First-principles data

We ran PBEsol on alpha-Fe2O3 (R-3c) (remark: doubtful) and found that its volume of the conventional unit cell (hexagonal axes) is 252.7 Å³, its number of atoms in the cell is 30 and its volume per atom is 8.424 Å³. When La2Co2O3S2 (I4/mmm, #139) is calculated with mBEEF (remark: not the ground state), the volume of the conventional unit cell (Z = 2) is 287.7 Å³. When the copper nickel iodide CuNi3I8 (C2/m, #12) is calculated with PBE+D3(BJ), the volume of the conventional unit cell is 669.1 Å³ and the number of formula units Z is 2. When elpasolite Cs2KGaF6 is calculated with HSE06, the volume of the conventional unit cell (40 atoms) is 744.4 Å³. We ran PET-OMat-S (machine-learned potential) on Sr2CoB2O6 (C2/m, #12) and found that its volume of the conventional unit cell (22 atoms) is 260.2 Å³ and its volume per atom is 11.83 Å³. When intermetallic SrCaAgMg (P21/m, #11) is calculated with PET-MAD-S 1.6 (machine-learned potential), the volume of the conventional unit cell is 257.1 Å³ and the number of atoms in the cell is 8. We ran AM05 on Cd2Zn2Hg2S3Se3 (Cm) and found that its volume of the conventional unit cell is 605.9 Å³ and its number of formula units Z is 2. We ran rVV10 on the zinc tin sulfide ZnSnS3 (R-3, #148) and found that its volume of the conventional unit cell (hexagonal axes, Z = 6) is 665.3 Å³. When Cs2Ba3(P2O7)2 (P212121, #19) is calculated with revPBE, the volume of the conventional unit cell (92 atoms) is 1779 Å³ and the volume per atom is 19.34 Å³. When the tantalum molybdenum chromium carbide TaMoCrC (P4/nmm, #129) is calculated with r2SCAN, the volume of the conventional unit cell (Z = 20) is 1042 Å³. When ordered CdS0.5Se0.5 (P63mc, #186) is calculated with PBEsol (remark: doubtful), the volume of the conventional unit cell (8 atoms) is 210.1 Å³. When the lithium strontium arsenide LiSrAs (P63/mmc, #194) is calculated with revTPSS, the volume of the conventional unit cell (6 atoms) is 142.5 Å³.